Computed values

r2SCAN+U run on Ba3La7Cr7Ti3O30 (P1) finished: bulk-to-shear modulus ratio = 1.86, longitudinal speed of sound = 6.98 km/s, shear sound velocity = 3.91 km/s, mean sound velocity vm = 4.35 km/s, Debye temperature θD = 565 K, κ_min = 1.6 W/(m·K)
hybrid DFT (HSE06) run on zinc-blende AlAs (F-43m), Si on Al's site next to interstitial H finished: net spin moment at charge +2 = 0 μ_B, net spin moment at charge 0 = 0 μ_B
r2SCAN+rVV10 with HSE06 band edges run on cubic Ag (100)/tetragonal Rb2HgO2 (001) Schottky contact, lattice match 2 (remark: this method failed a lab check: a barrier's change between two metals on one substrate) finished: electron injection barrier = 2.57 eV, hole injection barrier = 0.827 eV
r2SCAN+rVV10 run on Ba3TeS2 (P-3m1, No. 164) finished: distance between the nearest barium and sulfur atoms = 3.23 Å, distance between the nearest barium and tellurium atoms = 3.44 Å
hybrid DFT (HSE06) run on CaNiVO9P2 (Pnma, No. 62) finished: theoretical electronic band gap = 3.50 eV
DFT (r2SCAN) run on chalcopyrite ZnGeAs2, +1.2% biaxial strain in the (001) plane finished: min. optical phonon freq. at Γ (imag. as negative) = 75.28 1/cm
r2SCAN+U run on NpKRbBr6 (P-31c, No. 163) finished: E_above_hull = 29 meV/atom, mass density = 3.67 g/cm^3
r2SCAN with HSE06 band edges run on La5O2NS4 (C2/m), O on N's site, in the growth that favours it most (remark: further charges may be stable) finished: formation energy E_f of the defect with charge +1 for a Fermi level at the top of the valence band = -1.92 eV, formation energy E_f of the defect with charge 0 for a Fermi level at the top of the valence band = 0.31 eV
DFT (r2SCAN) run on PuRbCs2F6 (Fm-3m, No. 225) finished: distance between the nearest plutonium and fluorine atoms = 2.27 Å, distance between the nearest rubidium and fluorine atoms = 2.66 Å, distance between the nearest cesium and fluorine atoms = 3.49 Å
DFT (r2SCAN) run on GaInTeO6 (P-31c, No. 163), at 300 K finished: a-axis lattice thermal conductivity = 14 W/(m·K), κL along b = 14 W/(m·K), lattice thermal conductivity along [001] = 13 W/(m·K)
r2SCAN+rVV10 run on C11H5N3O4 (P-1, No. 2) finished: occupation n_2p per C atom = 2.5, occupied C 2p band center relative to the valence band maximum = -5.70 eV, occupation n_1s per H atom = 0.6, occupied H 1s band center relative to the valence band maximum = -6.24 eV, occupation n_2p per O atom = 4.3, occupied O 2p band center relative to the valence band maximum = -4.64 eV
r2SCAN+U+rVV10 run on Fe2AgI2Br6 (P-1, No. 2) finished: theoretical electronic band gap = 0.83 eV
DFT (r2SCAN) run on Al2Ac2Ge (Cmcm, No. 63) finished: average Bader charge of Ac = 1.39 e, average Bader charge of Al = -0.34 e, average Bader charge of Ge = -2.10 e
PBEsol+DMFT at 600 K with a fixed double counting run on TiTbSi (P4/nmm, No. 129), double counting: fixed, bands: pbesol, kelvin: 600 (remark: 4f levels left out) finished: relative DMFT spectral weight of the magnetic ions at the poorer gap edge (taken as 0 for no gap or a gap set by a wide band) = 0.00 %
r2SCAN+rVV10 with HSE06 band edges run on cubic LiH (100)/orthorhombic Bi2TeO5 (100) heterointerface finished: valence band offset of the film with respect to the substrate = 1.50 eV, conduction band offset of the film with respect to the substrate = 2.37 eV
AK13 run on C9H5N (P-1, No. 2), +0.75% biaxial strain in the (001) plane finished: conduction-band effective mass = 4.30 m0
DFT (r2SCAN) run on Cu3FeTi4 (P4/mmm, No. 123) (remark: doubtful) finished: volume per atom = 14.1 Å^3/atom
DFT (r2SCAN) run on K2SrNb6Cl18 (R-3) finished: stiffness coefficient c11 = 41.8 GPa, stiffness coefficient c12 = 13.8 GPa, stiffness coefficient c13 = 14.2 GPa, stiffness coefficient c33 = 45.1 GPa, stiffness coefficient c44 = 13.8 GPa, stiffness coefficient c14 = -2.5 GPa
r2SCAN with HSE06 band edges run on Ruddlesden–Popper Ti2Sr3O7 (I4/mmm, No. 139), interstitial O finished: number of unpaired spins in charge state +1 = 1, number of unpaired spins in charge state 0 = 0.00, number of unpaired spins in charge state -2 = 0.00
r2SCAN+rVV10 run on Y5BiSe4 (C2/m) finished: worst-axis ρ0λ = 23.2 ×10⁻¹⁶ Ω m²
DFT (r2SCAN) run on MnRhGa2 (P4/mmm) finished: electric field gradient Vzz at Ga = -2.36 ×10²¹ V/m², ηQ(Ga) = 0.00, magnitude of CQ(Ga) = 9.76 MHz, highest zero-field quadrupole resonance frequency of the Ga nuclei = 4.88 MHz
r2SCAN+rVV10 run on cubic CoSi2 (110)/tetragonal NiSi3P4 (102) interface finished: minimum distance across the interface d_min = 2.20 Å, dipole potential step across the interface = 0.08 eV
r2SCAN+rVV10 run on PtBa3Se2 (Immm, No. 71), at 600 K finished: force from third-order IFCs as % of that from second-order IFCs at classical thermal displacements = 28, percentage contribution of four-phonon processes to the scattering of heat-carrying phonons = 19, percent of lattice heat conduction due to interband phonon tunneling = 8
r2SCAN+rVV10 run on Mn4Pd4Ge (I4/mmm) (remark: not the ground state) finished: E_form = -0.36 eV/atom